{"compound": "NaLiCe2Br8", "space_group": "P2/m", "method": "r2SCAN+U", "calculated minimum direct band gap [eV]": 2.06}
{"compound": "Zr2Si", "space_group": "I4/mcm", "method": "r²SCAN", "lowest ω_opt(Γ) (< 0 if imaginary) [cm^-1]": 151.7}